DFT results

We ran r²SCAN with HSE06 band edges on nickel on the niobium site (Ni_Nb) in Nb2O2(SO4)3 (No. 33) (position 4a, x/a = 0.12, y/b = 0.62, z/c = 0.05) and found that its (1+/0) thermodynamic transition level above the valence band edge is 0.92 eV, its (1+/0) thermodynamic transition level below the conduction band edge is 3.83 eV, its (0/1−) thermodynamic transition level above the valence band edge is 2.23 eV, its (0/1−) thermodynamic transition level below the conduction band edge is 2.52 eV and its (1−/2−) thermodynamic transition level above the valence band edge is 3.44 eV.
When the calcium-fluorine pair (Ca_Hf–F_O) in baddeleyite-type HfO2 is calculated with HSE (remark: at or just beyond a band edge in HSE06), the (1−/2−) thermodynamic transition level above the valence band edge is 5.80 eV and the (1−/2−) thermodynamic transition level below the conduction band edge is -0.11 eV.
We ran r²SCAN with HSE06 band edges on interstitial S in Ga2SiS (I-42d) (remark: further charges may be stable) and found that its (0/2−) thermodynamic transition level above the valence band edge is 1.82 eV and its (0/2−) thermodynamic transition level below the conduction band edge is 0.30 eV.
When lithium on the calcium site (Li_Ca) in CaZr2TeO8 (No. 65) is calculated with r²SCAN with HSE06 band edges, the (0/1−) thermodynamic transition level above the valence band edge is 0.82 eV and the (0/1−) thermodynamic transition level below the conduction band edge is 3.12 eV.
When Al on Mg's site in Mg2CdZnSe4 (I-42m) is calculated with r²SCAN+rVV10 with HSE06 band edges, the (1+/0) thermodynamic transition level above the valence band edge is 2.68 eV and the (1+/0) thermodynamic transition level below the conduction band edge is 0.04 eV.
When Zn vacancy in Sr2ZnS3 (Pnma) is calculated with HSE, the (2+/0) thermodynamic transition level above the valence band edge is 0.65 eV, the (2+/0) thermodynamic transition level below the conduction band edge is 2.72 eV, the (0/2−) thermodynamic transition level above the valence band edge is 1.26 eV and the (0/2−) thermodynamic transition level below the conduction band edge is 2.12 eV.
When antisite silver on the tantalum sublattice (Ag_Ta) in Ag3TaS4 (No. 215) is calculated with HSE (remark: further charges may be stable), the (1+/0) thermodynamic transition level above the valence band edge is 0.05 eV, the (1+/0) thermodynamic transition level below the conduction band edge is 2.73 eV, the (0/1−) thermodynamic transition level above the valence band edge is 1.02 eV, the (0/1−) thermodynamic transition level below the conduction band edge is 1.76 eV, the (1−/2−) thermodynamic transition level above the valence band edge is 1.95 eV and the (1−/2−) thermodynamic transition level below the conduction band edge is 0.83 eV.
We ran HSE on chlorine on the oxygen site (Cl_O) in Bi12TiO20 (No. 197) (multiplicity 8, Wyckoff letter c, fractional position 0.19, 0.19, 0.19) (remark: further charges may be stable) and found that its (1+/1−) thermodynamic transition level above the valence band edge is 3.43 eV and its (1+/1−) thermodynamic transition level below the conduction band edge is 0.10 eV.
When the sulfur-tin pair (S_O–Sn_Ga) in β-Ga2O3 (No. 12) is calculated with PBE0, the (3+/1+) thermodynamic transition level above the valence band edge is 1.53 eV.
When chlorine on the oxygen site (Cl_O) in Bi2O2(SeO4) (No. 68) (site multiplicity 8, Wyckoff letter h, frac. coords 0.25 0 0.01) is calculated with HSE, the (1+/1−) thermodynamic transition level above the valence band edge is 2.39 eV and the (1+/1−) thermodynamic transition level below the conduction band edge is 1.14 eV.
When lanthanum on the strontium site (La_Sr) in SrAgSF (No. 129) is calculated with r²SCAN with HSE06 band edges (remark: further charges may be stable; The perfect crystal gains by a distortion that a defect or a carrier set off in another calculation, so it is probably unstable at 0 K, and these numbers are for the undistorted form), the (1+/0) thermodynamic transition level above the valence band edge is 2.30 eV and the (1+/0) thermodynamic transition level below the conduction band edge is 0.01 eV.
When O on Cl's site in CdSbS2Cl (Pnma) is calculated with HSE, the (3+/1−) thermodynamic transition level above the valence band edge is 0.63 eV and the (3+/1−) thermodynamic transition level below the conduction band edge is 1.78 eV.
We ran r²SCAN with HSE06 band edges on a vacant beryllium site (Va_Be) in MgBeSn2P4 (No. 82) and found that its (2+/1+) thermodynamic transition level above the valence band edge is 0.38 eV, its (2+/1+) thermodynamic transition level below the conduction band edge is 1.50 eV, its (1+/0) thermodynamic transition level above the valence band edge is 0.68 eV, its (1+/0) thermodynamic transition level below the conduction band edge is 1.20 eV, its (0/2−) thermodynamic transition level above the valence band edge is 1.03 eV and its (0/2−) thermodynamic transition level below the conduction band edge is 0.85 eV.
When a vacant oxygen site (Va_O) in Li4InAsO6 (No. 5) (multiplicity 4, Wyckoff letter c, fractional position 0.22, 0.15, 0.28) is calculated with r²SCAN with HSE06 band edges (remark: further charges may be stable), the (2+/0) thermodynamic transition level above the valence band edge is 2.61 eV, the (2+/0) thermodynamic transition level below the conduction band edge is 2.28 eV, the (0/1−) thermodynamic transition level above the valence band edge is 4.35 eV, the (0/1−) thermodynamic transition level below the conduction band edge is 0.54 eV, the (1−/2−) thermodynamic transition level above the valence band edge is 4.37 eV and the (1−/2−) thermodynamic transition level below the conduction band edge is 0.52 eV.
We ran HSE on nitrogen on the sulfur site (N_S) in MgS (No. 160) (position 3a, x/a = 0, y/b = 0, z/c = 0.08) and found that its (3+/2+) thermodynamic transition level above the valence band edge is 0.41 eV, its (3+/2+) thermodynamic transition level below the conduction band edge is 4.13 eV, its (0/1−) thermodynamic transition level above the valence band edge is 1.33 eV and its (0/1−) thermodynamic transition level below the conduction band edge is 3.20 eV.
We ran DD-RSH-CAM on Cu on Mg's site in Rb4Mg3H10 (Cmce) (site 8f at 0 0.12 0.84) (remark: further charges may be stable) and found that its (3+/2+) thermodynamic transition level above the valence band edge is 1.13 eV, its (3+/2+) thermodynamic transition level below the conduction band edge is 4.94 eV, its (2+/1+) thermodynamic transition level above the valence band edge is 1.86 eV, its (2+/1+) thermodynamic transition level below the conduction band edge is 4.20 eV, its (1+/0) thermodynamic transition level above the valence band edge is 2.84 eV and its (1+/0) thermodynamic transition level below the conduction band edge is 3.22 eV.